Computed values

formula, symmetry, system, functional, remark, E_f [eV atom⁻¹], experiment
KDySiS₄, P2₁, -, DFT-r2SCAN, -, -1.65, -
Ba₃ScP₃, Pnma, -, r2SCAN+rVV10, -, -1.39, -
RbAgCu₂H₄, F-43m, -, DFT-r2SCAN, -, 0.20, -
Ti₄NiZn, P4/mmm, -, DFT-r2SCAN, -, -0.24, -
Hf₃S₄Se₂, Cm, -, PET-OMAD-S+D3(BJ) (machine-learned potential), -, -1.58, -
ordered TiSi₀.₅Ge₀.₅, Pmmm, -, DFT (LDA), doubtful: it includes the strain energy of another functional's geometry, -0.56, -
MgNi₂O₃, Immm, -, r2SCAN+U, -, -1.85, -
CeCuMgS₃, P2₁/m, -, DFT-r2SCAN, -, -1.62, -
Ni₂Sn₃, P-3m1, -, DFT-r2SCAN, -, 0.00, -
La₀.₇₅Lu₁.₂₅O₃, Ia-3, statistically disordered mixed crystal, DFT-r2SCAN, -, -3.75, -
InAl₄As₃Bi₂, Imm2, -, DFT (LDA), doubtful: it includes the strain energy of another functional's geometry, -0.16, -
Ca₂Pd₅Sn₃, Cmc2₁, -, DFT-r2SCAN, -, -0.68, -
Cr₂AmF₁₂, P-1, -, r2SCAN+U+rVV10, -, -2.87, -
LaY₂Si₆, R-3m, -, DFT-HSE06, doubtful: it includes the strain energy of another functional's geometry, -0.57, -
KReBr₆, C2/c, -, r2SCAN+rVV10, -, -0.78, -
V3RuIr6, P21/m, -, DFT-r2SCAN, -, -0.49, -
Rb2K2SeS, Pmn21, -, DFT-PBEsol, -, -1.07, -
Y₄RuZn₃, P4/mmm, -, DFT-r2SCAN, -, -0.39, -
Na₂BiInTe₄, P2/m, -, DFT-HSE06, -, -0.62, -
MgPtZn₂, Fm-3m, -, DFT-r2SCAN, -, -0.49, -
MgCd2Se3, Imm2, -, r2SCAN+rVV10, -, -0.97, -
AgMgPO₄, I-4, -, DFT-r2SCAN, -, -2.21, -
Li₄Mn₃Sn₅O₁₆, Cm, -, r2SCAN+U, -, -2.04, -
Ag₂Cu₂Cl₇, P-1, -, r2SCAN+U+rVV10, -, -0.57, -
CsCaYCl₆, P312, -, r2SCAN+rVV10, -, -2.67, -
Os2Si3, Pbcn, -, HSE06+D3, -, -0.65, formation enthalpy = -49.5 kcal/mol (298 K)
Nb₃PtS₈, P-3m1, -, vdW-DF2, -, -0.97, -
CuFeO3, Pnma, -, r2SCAN+U, -, -1.10, -
Ge₇S₂Se₂Te₃, R-3m, -, DFT-PBEsol, -, -0.16, -
Tl₂TiO₃, Cmcm, -, r2SCANh, -, -2.00, -
CeAm₂Po₃, Immm, -, r2SCAN+rVV10, -, -1.38, -
TiV2Ga, Ama2, -, DFT-r2SCAN, -, -0.28, -